Mg5Pd6Cu [Immm, #71] / r²SCAN / field gradient Vzz (Cu): 0.71 ×10²¹ V/m² / field gradient's asymmetry (Cu): 0.61 / quadrupole coupling size (Cu): 3.78 MHz / highest NQR line (Cu): 2.00 MHz
HgGaAlTe2Se2 [C2] / r2SCAN+rVV10 / field gradient Vzz (Ga): 1.32 ×10²¹ V/m² / field gradient's asymmetry (Ga): 0.62 / quadrupole coupling size (Ga): 5.45 MHz / highest NQR line (Ga): 2.89 MHz / field gradient Vzz (Al): -0.75 ×10²¹ V/m² / field gradient's asymmetry (Al): 0.96
Zn11GaSn [C2/m, #12] / r²SCAN / field gradient Vzz (Ga): 2.22 ×10²¹ V/m² / field gradient's asymmetry (Ga): 0.40 / quadrupole coupling size (Ga): 9.19 MHz / highest NQR line (Ga): 4.71 MHz / field gradient Vzz (Sn): 1.24 ×10²¹ V/m² / field gradient's asymmetry (Sn): 0.41
Sc5Mg5Ag2 [C2/m, #12] / r²SCAN / field gradient Vzz (Ag): 13.5 ×10²¹ V/m² / field gradient's asymmetry (Ag): 0.01
LuFeO3 [P63cm] / r2SCAN+U / field gradient Vzz (Fe): -10.2 ×10²¹ V/m² / field gradient's asymmetry (Fe): 0.19
Y2NiRu3 [R-3m, #166] / r²SCAN / field gradient Vzz (Y): -2.08 ×10²¹ V/m² / field gradient's asymmetry (Y): 0.00 / field gradient Vzz (Ni): -1.88 ×10²¹ V/m² / field gradient's asymmetry (Ni): 0.00 / quadrupole coupling size (Ni): 7.38 MHz / highest NQR line (Ni): 3.69 MHz
SrCuMnS3 [P21/m, #11] / r²SCAN / field gradient Vzz (Sr): 1.75 ×10²¹ V/m² / field gradient's asymmetry (Sr): 0.90 / quadrupole coupling size (Sr): 12.9 MHz / highest NQR line (Sr): 2.00 MHz / field gradient Vzz (Cu): 1.63 ×10²¹ V/m² / field gradient's asymmetry (Cu): 0.72
LiTl2V3F12 [R-3m, #166] / r2SCAN+U / field gradient Vzz (V): 6.71 ×10²¹ V/m² / field gradient's asymmetry (V): 0.95 / quadrupole coupling size (V): 8.44 MHz / highest NQR line (V): 1.64 MHz
Ti2Ni2Cu3 [C2/m, #12] / r²SCAN / field gradient Vzz (Ti): 2.04 ×10²¹ V/m² / field gradient's asymmetry (Ti): 0.13 / quadrupole coupling size (Ti): 12.2 MHz / highest NQR line (Ti): 2.61 MHz / field gradient Vzz (Ni): 2.67 ×10²¹ V/m² / field gradient's asymmetry (Ni): 0.99
SrCeInCl6 [P-31c] / r2SCAN+U / field gradient Vzz (Sr): 2.21 ×10²¹ V/m² / field gradient's asymmetry (Sr): 0.00 / quadrupole coupling size (Sr): 16.3 MHz / highest NQR line (Sr): 2.72 MHz / field gradient Vzz (In): 0.76 ×10²¹ V/m² / field gradient's asymmetry (In): 0.00
YFe6Zn6 [Immm, #71] / r²SCAN / field gradient Vzz (Y): 2.73 ×10²¹ V/m² / field gradient's asymmetry (Y): 0.30
SnN2Se2 [C2/m, #12] / r2SCAN+rVV10 / field gradient Vzz (Se): -8.58 ×10²¹ V/m² / field gradient's asymmetry (Se): 0.01
C16H16BrF3O2 [P21] / r2SCAN+rVV10 / field gradient Vzz (Br): 73.8 ×10²¹ V/m² / field gradient's asymmetry (Br): 0.13 / quadrupole coupling size (Br): 551 MHz / highest NQR line (Br): 276 MHz
KTlO2 [R-3m, #166] / r²SCAN / field gradient Vzz (O): -3.46 ×10²¹ V/m² / field gradient's asymmetry (O): 0.00 / quadrupole coupling size (O): 2.14 MHz / highest NQR line (O): 0.642 MHz
Ag3TaTe2Se2 [Cmm2, #35] / r2SCAN+rVV10 / field gradient Vzz (Ta): 4.95 ×10²¹ V/m² / field gradient's asymmetry (Ta): 0.64 / quadrupole coupling size (Ta): 379 MHz / highest NQR line (Ta): 77.7 MHz / field gradient Vzz (Te): -2.19 ×10²¹ V/m² / field gradient's asymmetry (Te): 0.35
NbCo [Cmcm, #63] / r²SCAN / field gradient Vzz (Nb): -2.08 ×10²¹ V/m² / field gradient's asymmetry (Nb): 0.25 / quadrupole coupling size (Nb): 16.1 MHz / highest NQR line (Nb): 2.67 MHz / field gradient Vzz (Co): 4.21 ×10²¹ V/m² / field gradient's asymmetry (Co): 0.63
Sr2Pd6InSb [C2/m, #12] / r²SCAN / field gradient Vzz (Sr): 0.82 ×10²¹ V/m² / field gradient's asymmetry (Sr): 0.31 / quadrupole coupling size (Sr): 6.08 MHz / highest NQR line (Sr): 1.01 MHz / field gradient Vzz (In): -24.8 ×10²¹ V/m² / field gradient's asymmetry (In): 0.15
ordered LaTe0.5S0.5 [R-3m, #166] / r2SCAN+rVV10 / field gradient Vzz (La): 1.16 ×10²¹ V/m² / field gradient's asymmetry (La): 0.00 / quadrupole coupling size (La): 5.80 MHz / highest NQR line (La): 1.24 MHz / field gradient Vzz (Te): 2.50 ×10²¹ V/m² / field gradient's asymmetry (Te): 0.00
LaPdGeP [P4/nmm, #129] / r²SCAN / field gradient Vzz (La): 5.01 ×10²¹ V/m² / field gradient's asymmetry (La): 0.00 / quadrupole coupling size (La): 25.0 MHz / highest NQR line (La): 5.35 MHz / field gradient Vzz (Ge): 1.13 ×10²¹ V/m² / field gradient's asymmetry (Ge): 0.00
KIn3Cr2O8(OH)6 [R-3m, #166] / r²SCAN / field gradient Vzz (H): 3.89 ×10²¹ V/m² / field gradient's asymmetry (H): 0.08 / quadrupole coupling size (H): 0.269 MHz / highest NQR line (H): 0.207 MHz
Tl2SrPuCl8 [P-1, #2] / r2SCAN+U / field gradient Vzz (Tl): 14.5 ×10²¹ V/m² / field gradient's asymmetry (Tl): 0.12 / field gradient Vzz (Sr): 6.64 ×10²¹ V/m² / field gradient's asymmetry (Sr): 0.96 / quadrupole coupling size (Sr): 49.0 MHz / highest NQR line (Sr): 7.52 MHz
Pt2GaGe [P21/m, #11] / r²SCAN / field gradient Vzz (Ga): -4.26 ×10²¹ V/m² / field gradient's asymmetry (Ga): 0.83 / quadrupole coupling size (Ga): 17.6 MHz / highest NQR line (Ga): 9.77 MHz / field gradient Vzz (Ge): -7.48 ×10²¹ V/m² / field gradient's asymmetry (Ge): 0.76
LaCo2Sb2 [P4/nmm] / r²SCAN / field gradient Vzz (La): 0.92 ×10²¹ V/m² / field gradient's asymmetry (La): 0.00 / quadrupole coupling size (La): 4.58 MHz / highest NQR line (La): 0.980 MHz
Sc6NiSe2 [P-62m, #189] / r²SCAN / field gradient Vzz (Ni): 8.10 ×10²¹ V/m² / field gradient's asymmetry (Ni): 0.00 / quadrupole coupling size (Ni): 31.7 MHz / highest NQR line (Ni): 15.9 MHz / field gradient Vzz (Se): -6.00 ×10²¹ V/m² / field gradient's asymmetry (Se): 0.00
Sc5Nb2C5 [C2/m] / r²SCAN / field gradient Vzz (Nb): -7.92 ×10²¹ V/m² / field gradient's asymmetry (Nb): 0.28 / quadrupole coupling size (Nb): 61.3 MHz / highest NQR line (Nb): 10.1 MHz
SrPdIn [Pbcm, #57] / r²SCAN / field gradient Vzz (Sr): -4.47 ×10²¹ V/m² / field gradient's asymmetry (Sr): 0.27 / quadrupole coupling size (Sr): 33.0 MHz / highest NQR line (Sr): 5.47 MHz / field gradient Vzz (Pd): 8.68 ×10²¹ V/m² / field gradient's asymmetry (Pd): 0.19
Er4YAl15 [R-3m] / r²SCAN / field gradient Vzz (Y): 3.81 ×10²¹ V/m² / field gradient's asymmetry (Y): 0.00
PtGe2Te2S2 [C2/m, #12] / r2SCAN+rVV10 / field gradient Vzz (S): -14.1 ×10²¹ V/m² / field gradient's asymmetry (S): 0.83 / quadrupole coupling size (S): 23.7 MHz / highest NQR line (S): 13.1 MHz
Sr2GaSn3 [Cm] / r²SCAN / field gradient Vzz (Ga): 3.50 ×10²¹ V/m² / field gradient's asymmetry (Ga): 0.98 / quadrupole coupling size (Ga): 14.5 MHz / highest NQR line (Ga): 8.31 MHz
Fr2CuSb [Cmcm] / r2SCAN+rVV10 / field gradient Vzz (Sb): -1.14 ×10²¹ V/m² / field gradient's asymmetry (Sb): 0.16 / quadrupole coupling size (Sb): 14.9 MHz / highest NQR line (Sb): 4.45 MHz
Ca2RhP [Amm2, #38] / r²SCAN / field gradient Vzz (Rh): -20.0 ×10²¹ V/m² / field gradient's asymmetry (Rh): 0.04 / field gradient Vzz (P): -1.80 ×10²¹ V/m² / field gradient's asymmetry (P): 0.02
LaMgCu10 [Pmmm, #47] / r²SCAN / field gradient Vzz (La): 7.54 ×10²¹ V/m² / field gradient's asymmetry (La): 0.12 / quadrupole coupling size (La): 37.6 MHz / highest NQR line (La): 8.04 MHz / field gradient Vzz (Mg): 1.65 ×10²¹ V/m² / field gradient's asymmetry (Mg): 0.05